DFT results

Au5MgSc4 (P4/mmm, No. 123) / r²SCAN / C11: 141 GPa / C12: 89.9 GPa / C13: 89.1 GPa / C33: 144 GPa / C44: 51.9 GPa / C66: 55.0 GPa
FeGa7BAs9O36 (P1, No. 1) / r²SCAN+U (remark: the magnetic order is undecided) / total magnetic moment per atom: 0.09 μ_B/atom
TeSeO6 (R-3), +2.4% uniaxial strain along [0001], other dimensions held / r²SCAN / lowest ω_opt(Γ) (< 0 if imaginary): 223.9 cm-1 / average high-frequency dielectric constant: 5.592 / static refractive index n(0) averaged over directions: 2.365
SrN3I (P2_1/m, No. 11) / r²SCAN (remark: doubtful) / conduction-band effective mass: 1.06 m₀
ZnSrAsF (P4/nmm, No. 129) / PET-OMAD-S (machine-learned potential) / elastic constant C44: 32.62 GPa / ν_VRH: 0.268 / polycrystalline longitudinal sound velocity: 4.225 km s⁻¹ / shear sound speed (polycrystalline): 2.380 km s⁻¹ / Debye temperature from elastic wave velocities: 297.3 K
Ba2PCl (R-3m, No. 166) / r²SCAN+rVV10 (remark: without LO-TO splitting) / highest Γ-point phonon frequency: 226 cm-1
SnCuIr2 (Fm-3m, No. 225) / PBEsol (remark: without LO-TO splitting) / highest Γ-point phonon frequency: 202 cm-1
La2MgVN (P4/mmm) / r²SCAN / distance between the nearest vanadium and nitrogen atoms: 1.95 Å / distance between the nearest lanthanum and nitrogen atoms: 2.71 Å / distance between the nearest lanthanum and magnesium atoms: 3.33 Å
Zn2Cu3Ni3 (Pmmm, No. 47) / r²SCAN / n(Ni 3d) per atom summed over filled states: 9.0 / DOS-weighted average of E − E_F over occupied Ni 3d states: -1.47 eV / n(Cu 3d) per atom summed over filled states: 9.8 / DOS-weighted average of E − E_F over occupied Cu 3d states: -3.04 eV / n(Zn 3d) per atom summed over filled states: 10 / DOS-weighted average of E − E_F over occupied Zn 3d states: -7.34 eV
CrCdF6 (R-3, No. 148) / PBEsol / lowest ω_opt(Γ) (< 0 if imaginary): 101.7 cm-1
ordered HfS1.5Se0.5 (P3m1, No. 156), vanadium replacing Hf (site 4 of 4), site fraction 1/12 / B3LYP / net magnetic moment of the simulation cell (spin only): 1 μ_B / largest on-site spin moment: 1.497 μ_B
Pt4YSr2Ge3 (P-4m2, No. 115) / r²SCAN / ω_p: 3.63 eV / rms band velocity at the Fermi level: 5.17 ×10⁵ m/s / resistivity–mean free path product (ρλ): 19.8 ×10⁻¹⁶ Ω m² / lowest plasma frequency ω_p: 2.89 eV / largest principal plasma frequency: 3.95 eV / figure of merit ρλ along the optimal transport axis: 16.4 ×10⁻¹⁶ Ω m²
Al2GaN3 (Imm2, No. 44) / r²SCAN / E_form: -1.29 eV atom⁻¹
Nd3CuSiS7 (P63) / r²SCAN shifted to the HSE06 gap (remark: 4f levels left out) / calculated absorption onset energy minus bandgap: 0.41 eV / threshold energy for direct absorption of 10 per micrometer: 3.54 eV / absorption coefficient at 589 nm from direct transitions: 0.00 per μm / theoretical maximum power conversion efficiency of a 0.5 μm thick solar cell from direct absorption: 4.9 %
Mo3BaO10 (P2_1/c, No. 14), Y replacing Ba (Y_Ba) / r²SCAN with HSE06 band edges (remark: further charges may be stable) / E(0/+1) - E_VBM: 3.16 eV / E_CBM - E(0/+1): 0.60 eV
ferrous pseudobrookite (Ti2FeO5), (001) face, FeO-terminated, with O beneath, from the bulk band edges / r²SCAN+U / E_vac − E_CBM: 2.65 eV
In2Ca3P4 (Pnnm, No. 58), evaluated at temperature T = 600 K / r²SCAN / 3rd-order/2nd-order force ratio in percent for thermal displacements with classical statistics: 26 / four-phonon percentage of the total scattering rate of heat-carrying phonons: 23 / tunnelling contribution as a percentage of thermal conductivity: 25
SnTlCsSe2 (C2/m, No. 12) / r²SCAN+rVV10 shifted to the HSE06 gap / calculated absorption onset energy minus bandgap: 0.37 eV / threshold energy for direct absorption of 10 per micrometer: 2.91 eV / absorption coefficient at 589 nm from direct transitions: 3.2 per μm / theoretical maximum power conversion efficiency of a 0.5 μm thick solar cell from direct absorption: 21.9 %
NiCs2I4 (Cmmm, No. 65) / r²SCAN+U+rVV10 / energy above the ground-state hull: 143 meV atom⁻¹ / E_form (SOC): -0.996 eV atom⁻¹
SnSrO3 (Imma, No. 74), Sr vacancy (V_Sr) / r²SCAN with HSE06 band edges (remark: The perfect crystal gains by a distortion that a defect or a carrier set off in another calculation, so it is probably unstable at 0 K, and these numbers are for the undistorted form) / zero-phonon line energy E_ZPL for capture of an electron by the defect with charge -1: 2.25 eV / Franck–Condon relaxation energy on electron trapping by the -1 charge state: 0.94 eV / average phonon energy ⟨ħω⟩ for electron trapping at a defect of charge -1: 51 meV / Huang–Rhys factor (lower bound) for electron capture in the -1 charge state: 18.5 / classical barrier for electron capture by multiphonon emission at a center of charge -1: 0.45 eV / peak emission energy E_em for electron capture at charge -1 (if radiative): 1.31 eV
SnP2Se3S3 (R3, No. 146), evaluated at temperature T = 300 K / r²SCAN+rVV10 / wavenumber below which vibrational modes carry 50% of the heat current: 32 cm-1 / wavenumber below which vibrational modes carry 90% of the heat current: 61 cm-1
TiNiLa2O6 (R-3, No. 148) / r²SCAN+U shifted to the HSE06 gap / threshold energy for direct absorption of 1 per micrometer: 4.61 eV / calculated absorption onset energy minus bandgap: 0.06 eV / threshold energy for direct absorption of 10 per micrometer: 4.70 eV / absorption coefficient at 589 nm from direct transitions: 0.00 per μm / theoretical maximum power conversion efficiency of a 0.5 μm thick solar cell from direct absorption: 0.0 %
Ir8Ni3 (C2/m, No. 12) / r²SCAN (remark: the magnetic order is undecided) / max. atomic moment: 0.64 μ_B / μ_0M: 0.22 T / magnitude of the spin polarisation of the Fermi-level density of states: 16 % / energy advantage of parallel spin alignment over the best alternative arrangement: 3 meV per magnetic atom
CuBaCl4 (Cmc2_1, No. 36) / r²SCAN+rVV10 / total magnetic moment per atom: 0.00 μ_B/atom